First-principles data

Crystal  Symmetry  Theory  Result
NbRu2Ir  P4/mmm, tetragonal  r²SCAN  main component Vzz of the EFG tensor at Nb 1.02 ×10²¹ V/m²; EFG asymmetry (Nb) 0.00; absolute value of eQV_zz/h at the niobium nucleus 7.93 MHz; highest Nb NQR frequency 1.32 MHz
NaLi2TiCl6  P1, triclinic  r²SCAN+U  main component Vzz of the EFG tensor at Na 0.118 ×10²¹ V/m²; EFG asymmetry (Na) 0.76; absolute value of eQV_zz/h at the sodium nucleus 0.298 MHz; highest Na NQR frequency 0.163 MHz; main component Vzz of the EFG tensor at Ti 8.82 ×10²¹ V/m²; EFG asymmetry (Ti) 0.09